Computed values

formula; space group; case; theory; remark; result
Sc5PdAu4; P4/mmm; -; DFT-r2SCAN; -; mean atomic volume 19 Å^3/atom
ordered Hf0.5Zr0.5O2; Pc; complex formed by an Y-on-Hf substitution and a W-on-Hf substitution, modeled as an ordered alloy; DFT-HSE06; "some electrons of W_Hf–Y_Hf(-4) may be the host's own; some electrons of W_Hf–Y_Hf(-5) may be the host's own; W_Hf–Y_Hf(-5) may not be converged"; "ε(-4/-5) − E_v 5.43 eV; E_c − ε(-4/-5) 0.15 eV"
AgAuNb2Se4; P-3m1; -; DFT-HSE06; -; calculated band gap 0.0 eV
hexagonal diamond Si; -; mobile holes (h⁺); HSE06 + SOC; -; "thermopower S with 1e+18 carriers/cm³ at room temperature 422 uV/K; thermopower S with 1e+19 carriers/cm³ at room temperature 237 uV/K; thermopower S with 1e+20 carriers/cm³ at room temperature 89 uV/K"
La12GaSi5; Immm; -; DFT-r2SCAN; -; "ħω_p (intraband, unscreened) 1.55 eV; minimum unscreened plasma energy over polarizations 1.36 eV; energy of the lowest plasmon mode 12.21 eV; −Re(ε)/Im(ε) at a wavelength of 633 nm 0.13; opaque-surface solar absorptance α_sol 42 %; daylight transmittance of a 10 nm film 23 %"
Ba2WO5; Pnma; at 300 K; DFT-r2SCAN; -; "50% thermal conductivity accumulation frequency 57 cm^-1; 90% thermal conductivity accumulation frequency 346 cm^-1"
ordered MgTe0.75Se0.25; P-4m2; -; r2SCAN+rVV10; -; "density ρ 3.70 g/cm3; energy above the lowest-energy combination of other phases 19 meV/atom; E_coh 3.31 eV per atom"
HfP2S6; Fdd2; Si-on-P substitution, site fraction 1/8; DFT-HSE06; doubtful: it includes the strain energy of another functional's geometry; energy of substitution 0.7 eV
Ni3Si4O12; P-1; -; r2SCAN+U+rVV10; -; E_f -2.3 eV per atom
Zr5Si3 (0001) on a La2O2Se (0001) substrate; -; -; r2SCAN+rVV10 with HSE06 band edges; this method failed a lab check: a barrier's change between two metals on one substrate; "electron Schottky barrier 1.02 eV; hole Schottky barrier 2.24 eV"
ScNi2Sn; P63/mmc; -; DFT-r2SCAN; -; "optical reflectivity R at 450 nm 43 %; optical reflectivity R at 550 nm 46 %; optical reflectivity R at 633 nm 48 %; optical reflectivity R at 650 nm 48 %"
Mg4Rh3Cu; I4/mmm; -; DFT-r2SCAN; -; "ω_p 5.35 eV; root-mean-square Fermi velocity 7.41 ×10⁵ m/s; electrical resistivity times electron MFP 13.7 ×10⁻¹⁶ Ω m²; smallest principal plasma frequency 4.99 eV; plasma frequency along the direction where it is highest 5.52 eV; product of bulk resistivity and mean free path (ρ_0λ) along the optimal axis 12.7 ×10⁻¹⁶ Ω m²"
Cu2HgSnSe3S; Cm; interstitial H atom; r2SCAN with HSE06 band edges; -; "ε(+1/0) − E_v 0.40 eV; E_c − ε(+1/0) 0.01 eV"
KPrTe2 (10-14) grown on AlP (110); -; -; r2SCAN+rVV10 with HSE06 band edges; 4f levels left out; "VBO (KPrTe2 − AlP) 1.08 eV; CBO (KPrTe2 − AlP) 0.42 eV"
Ba4BiTe2Cl; I4/mmm; -; r2SCAN + SOC; -; "valence-band spin splitting 0.00 meV; VB spin-splitting coefficient α 0.00 eV Å; SOC-induced conduction-band spin splitting 0.00 meV; conduction-band spin-splitting coefficient α 0.00 eV Å"
CuNi5S4(10-1) surface; C2; spin polarisation off; DFT-PBEsol; -; electron work function 5.2 eV
Mn2FeGe; F-43m; -; DFT-PBEsol; doubtful; E_f -0.2 eV per atom
Rb3Ta(O2)4; I-42m; -; DFT-r2SCAN; -; static dielectric constant ε_0 8
ScZr4; I4/m; -; DFT-PBEsol; -; "resistivity–mean free path product in the basal plane 9.158 10⁻¹⁶ Ω m²; ρλ product along [001] 7.843 10⁻¹⁶ Ω m²; ν_H 0.329; polycrystalline longitudinal sound velocity 4.653 km/s; polycrystalline transverse sound velocity 2.351 km/s; elastic-constant Debye temperature T_D 278.9 K"
Sc2InAlN4; R3m; -; DFT-r2SCAN; -; "lowest zone-centre optic mode frequency (negative when imaginary) 115.2 cm^-1; orientationally averaged electronic relative permittivity ε_r,∞ 7.852; isotropically averaged refractive index n(λ → ∞) 2.802"
PtO2; -; sheet, on the lattice of SnO2; optB88-vdW; -; orientationally averaged effective hole mass (harmonic average) 3.183 m0
BaZnSiO4; P63; -; r2SCAN+rVV10; -; mean atomic volume 15 Å^3/atom
Sc0.75Gd1.25O3; Ia-3; random alloy; DFT-r2SCAN; -; "⟨d_NN(Sc–O)⟩ 2.17 Å; ⟨d_NN(Gd–O)⟩ 2.30 Å"
SrTa2V2O11; Cm; mobile holes (h⁺); HSE06 + SOC; -; "thermopower S with 1e+18 carriers/cm³ at 900 K 812 uV/K; thermopower S with 1e+19 carriers/cm³ at 900 K 614 uV/K; thermopower S with 1e+20 carriers/cm³ at 900 K 416 uV/K; thermopower S with 1e+21 carriers/cm³ at 900 K 225 uV/K"